Compound, Space group, Method, Optical absorption per unit volume of a small spherical particle in water between 400 and 700 nm [μm²/μm³], Optical absorption per unit volume of a small spherical particle in water between 700 and 1350 nm [μm²/μm³]
LaRu2Si2, I4/mmm, r2SCAN, 16, 7.6
Zn8As5P, F-43m, r2SCAN, 9.2, 8.7
Zr2AgSn, P4/mmm, r2SCAN, 18, 7.1
HfPd6Cu2, C2/m, r2SCAN, 15, 4.1